Computed values

MACE-MPA-0 (machine-learned potential) run on rhombohedral CuLiO2 (R-3m) (remark: not the ground state) finished: unit cell volume (hexagonal axes) = 107.1 Å³, number of atoms in the cell = 12, volume per atom = 8.924 Å³
PBEsol run on orthorhombic CdCs2S2 (Ibam) finished: unit cell volume (Z = 4) = 675.4 Å³